Computed values

Within SevenNet-l3i5 (machine-learned potential), O6 Se2 Si1 [P2$_1$/c] is found to have a unit-cell volume (18 atoms) of 248.2 Å³.